Crystal  Symmetry  Method  States at the Fermi level per eV per atom of its element (La 5d)  States at the Fermi level per eV per atom of its element (La 4f)  States at the Fermi level per eV per atom of its element (Fe 3d)  States at the Fermi level per eV per atom of its element (Ni 3d)
LaFeNi₂  P6₃/mmc  r2SCAN  0.66  0.055  0.77  0.45